Simulation summary

compound	symmetry	functional	result
C10H18N8S2	C2/c, monoclinic	r2SCAN+rVV10	cell volume (Z = 4) 1421 Å³
In5Sn4Bi2	C2/m, monoclinic	r2SCAN	cell volume (Z = 2) 624.4 Å³
GaTe	Fmm2, orthorhombic	vdW-DF-C09	cell volume 486.5 Å³; number of atoms in the cell 16
Ba2OsO6	P-3m1, trigonal	PBEsol	cell volume (Z = 1) 124.8 Å³
Pd2Si	P63/mmc, hexagonal	LDA	cell volume (Z = 2) 81.64 Å³; volume per atom 13.61 Å³
Mn2GaSi	Immm	MACE-MPA-0 (machine-learned potential)	cell volume (Z = 2) 102.0 Å³
Cu2NiO3	Pmmn	r2SCAN+U	cell volume 117.8 Å³; number of atoms in the cell 12
Bi6MoO12	R-3, rhombohedral	r2SCAN+rVV10	cell volume (hexagonal axes) 860.7 Å³; number of formula units Z 3
CsCuVN2	P-4m2, tetragonal	PBEsol	cell volume (5 atoms) 82.73 Å³
NaCl-type HfC	-	PBE	cell volume 101.1 Å³; number of formula units Z 4; volume per atom 12.64 Å³
Na2Cu2ZrSe4	C2/m, monoclinic	PBEsol	cell volume 365.7 Å³; number of atoms in the cell 18; volume per atom 20.32 Å³
MgPb4SSe4	R3m, rhombohedral	PET-OMAD-S (machine-learned potential)	cell volume (hexagonal axes, 30 atoms) 1018 Å³
Hf6Co16Ga7	Fm-3m, cubic	r2SCAN	cell volume 1553 Å³; number of formula units Z 4; volume per atom 13.39 Å³
Pt2Ni3Ge4	P3m1, trigonal	MACE-MPA-0 (machine-learned potential)	cell volume (9 atoms) 136.5 Å³
WVC2	P31m, trigonal	r2SCAN	cell volume 125.8 Å³; number of formula units Z 3
PaCP	P4/nmm, tetragonal	r2SCAN	cell volume 94.14 Å³; number of atoms in the cell 6; volume per atom 15.69 Å³
CoNiSi2	Pmn21, orthorhombic	PET-OMAD-S (machine-learned potential)	cell volume 92.90 Å³; number of atoms in the cell 8
M-fergusonite TbNbO4	-	r2SCAN+rVV10	cell volume 295.2 Å³; number of atoms in the cell 24
RbMg2Cl5	Cmcm, orthorhombic	r2SCAN+rVV10	cell volume 769.0 Å³; number of formula units Z 4; volume per atom 24.03 Å³
Na3Mo2Cl9	R32, rhombohedral	PBE	cell volume (hexagonal axes, Z = 3) 1118 Å³
ReAlGe	I4mm, tetragonal	r2SCAN	cell volume (6 atoms) 85.32 Å³
Ba2Ta7O9S	P4mm, tetragonal	r2SCAN	cell volume (38 atoms) 554.4 Å³
WCl4	C2/m, monoclinic	r2SCAN+D4	cell volume 470.2 Å³; number of formula units Z 4; volume per atom 23.51 Å³
CoPd4Au	Pmmm	r2SCAN	cell volume 89.46 Å³; number of atoms in the cell 6; volume per atom 14.91 Å³